Calculated properties

Calculations on LiFe6PtN2 (Immm) with r²SCAN yield a max. atomic moment of 3.07 μB, a volume magnetization μ_0M of 1.76 T, an absolute DOS spin polarization at E_F of 34 % and a ferromagnetic stabilization energy relative to the lowest competing magnetic order of 81 meV per magnetic atom.
With GGA-PBE, we obtain for FeSi-type PdAl a DOS within ~0.2 eV of E_F of 0.253 states/eV per atom.
Calculations on La4Pd12Sb (Im-3m) with r²SCAN yield a total magnetic moment per atom of 0.00 μB/atom.
With r²SCAN, we obtain for tetragonal barium yttrium tantalate (temperature: 300) a phonon thermal conductivity κ_ph in the direction where it is highest, from the Boltzmann equation with r2SCAN at 300 K of 1.86 W/mK, an isotopically pure average lattice thermal conductivity at 300 K (r2SCAN, BTE) of 1.73 W/mK, a Γ_4ph/Γ_total of heat-carrying phonons at 300 K (r2SCAN, BTE) of 17 % and a phonon MFP at 50% of cumulative κ_L at 300 K from the Boltzmann transport equation with r2SCAN of 1.5 nm.
Calculations on Si substituting for Ga (site 3 of 3) in InGa3O6 (R3) (1 in 12) with GGA-PBEsol yield a substitutional energy of -0.54 eV.
With SevenNet-0 (machine-learned potential), we obtain for Ca3Zr3Sn2C2 (P-4m2) ((100)-plane biaxial strain: -1%) a strain energy of 1.926 meV/atom and an average in-plane stress (σ_xx + σ_yy)/2 (tensile > 0) of -1.505 GPa.
Calculations on lanthanum scandium oxide (LaScO3) (P-6m2) with PET-OMAD-S (machine-learned potential) yield a K_0 of 125 GPa.
In the lab, CsAu (CsCl type, Pm-3m) shows a density of 7.065 g/cm³. With r2SCAN+rVV10, we obtain for caesium auride (CsAu) (Fm-3m) a crystallographic density D_x of 6.04 g cm⁻³ and a cohesive energy per atom of 2.51 eV per atom.
Calculations on TiNiSi (F-43m) with GGA-PBEsol yield a C44 of 109.3 GPa, a Poisson's ratio (Voigt–Reuss–Hill average) of 0.254, a longitudinal acoustic velocity (polycrystalline average) of 7.565 km s⁻¹, an aggregate shear-wave velocity V_S of 4.342 km s⁻¹ and a Debye temperature from elastic constants of 596.0 K.
With r2SCAN+U+rVV10, we obtain for LiFeW3Cl12 (P312) (remark: the magnetic order is undecided) a total magnetic moment per atom of 0.06 μB/atom.
With r2SCAN+rVV10, we obtain for KCdAs (P4/nmm) a K_0 of 33 GPa.
Calculations on SrCdSi2O6 (C2/c) with r²SCAN yield a total magnetic moment per atom of 0.00 μB/atom.
With HSE06@PBE, we obtain for Ga2YN3 (I-4m2) a calculated energy gap of 2.22 eV.
Calculations on HgAs2O6 (P-31m) with HSE06+D3 yield a calculated smallest direct band-gap energy E_g,dir of 3.74 eV, a crystallographic density D_x of 7.37 g cm⁻³ and an energy relative to competing phases of -85 meV/atom.
With HSE (33% exact exchange) defect energies in mass action, we obtain for a crystal of GaSb with zinc doping of 10^19.35 per cm³, thermally annealed at 450 °C following 690 °C growth at anion share 0.72 under hydrogen at 10^−2 bar (remark: in holes, at the solubility limit) a log10 of the maximum achievable doping in cm⁻³ of 20.53.
With r²SCAN, we obtain for Cs2Pt3Te2O12 (P-1) a volume per atom of 18.8 Å³ per atom.
Calculations on gadolinium hydride oxide (GdHO) (F-43m) with r²SCAN yield a crystallographic density D_x of 7.49 g cm⁻³, an energy relative to competing phases of -42 meV/atom and a cohesive energy per atom of 5.47 eV per atom.
With GGA-PBE, we obtain for YTa2B6 (P6/mmm) a total magnetic moment per atom of 0.00 μB/atom.
With HSE, we obtain for Lu2MgZrO6 (Cmc2_1) an E_f of -3.42 eV per atom.
Calculations on TiMoC (I-4m2) (in the unit cell of VMoC) with GGA-PBEsol yield a ρλ along the c-axis of 15.51 10⁻¹⁶ Ω m².
Calculations on Ba2BeSe2F2 (Ibam) with r2SCAN+rVV10 yield a crystallographic density D_x of 5.16 g cm⁻³, an energy relative to competing phases of 109 meV/atom and a cohesive energy per atom of 4.99 eV per atom.
Calculations on Ba2Co4O7 (Imm2) with r2SCAN+U yield a crystallographic density D_x of 5.14 g cm⁻³.
With rev-vdW-DF2, we obtain for Cs4IBr3 (Im-3m) a total magnetic moment per atom of 0.00 μB/atom.
With r²SCAN, we obtain for Li2LaPd2 (I4/mmm) a total magnetic moment per atom of 0.00 μB/atom.